formula  space group  method  result
trigonal GeHfO4  P321, #150  MACE-MPA-0 (machine-learned potential)  conventional cell volume 271.8 Å³; number of atoms in the cell 12; volume per atom 22.65 Å³
rhombohedral HfTa2MoO6  R3, #146  PET-OMat-S (machine-learned potential)  conventional cell volume (hexagonal axes) 362.7 Å³; number of formula units Z 3; volume per atom 12.09 Å³